We ran OFR2 on MnRu3Ga2 (P-3m1) (at the lattice parameters of MnNi3Ga2) and found that its net magnetic moment is 0.4 μB/atom.

We ran r2SCAN meta-GGA on AgBe2GaS4 (I-42m) and found that its net magnetic moment is 0.0 μB/atom.

We ran r2SCAN meta-GGA on Co2NiZnN (P4/mmm) and found that its net magnetic moment is 0.6 μB/atom.

When InCrBr6 (C2) is calculated with r2SCAN+U+rVV10, the net magnetic moment is 0.0 μB/atom.

When MnRhAs (P-62m) is calculated with r2SCAN meta-GGA, the net magnetic moment is 0.0 μB/atom.

We ran TPSS on NiPtO3 (R-3) and found that its net magnetic moment is 0.0 μB/atom.

We ran r2SCAN meta-GGA on Sr2SmNbO6 (P2_1/c) (remark: 4f moments left out) and found that its net magnetic moment is 0.0 μB/atom.

When Rb2CrAgH6 (P-3m1) is calculated with r2SCAN meta-GGA, the net magnetic moment is 0.0 μB/atom.

In experiments on Fe3O4 (magnetite), the saturation moment per atom is 0.586 μB (extrapolated to 0 K). We ran r2SCAN+U on Fe3O4 (Cmcm) and found that its net magnetic moment is 0.0 μB/atom.

When BaMnC (P4/nmm) is calculated with r2SCAN+rVV10, the net magnetic moment is 0.0 μB/atom.

When the (100) surface of YbFe4Ge2 (P42/mnm) (7.1 Å film) is calculated with PBEsol+SOC (remark: 4f moments left out), the net magnetic moment is 0.8 μB/atom.

We ran r2SCAN meta-GGA on FrRbAg2F5 (P4/mmm) and found that its net magnetic moment is 0.0 μB/atom.

When LiRe2O2F6 (C2) is calculated with r2SCAN meta-GGA, the net magnetic moment is 0.0 μB/atom.

When Li10PbHg5Sn4Te20 (I-4) is calculated with r2SCAN+rVV10, the net magnetic moment is 0.0 μB/atom.

We ran r2SCAN meta-GGA on FeAlSi (Fdd2) and found that its net magnetic moment is 0.3 μB/atom.

We ran r2SCAN meta-GGA on Ca2YS3 (P-3m1) and found that its net magnetic moment is 0.0 μB/atom.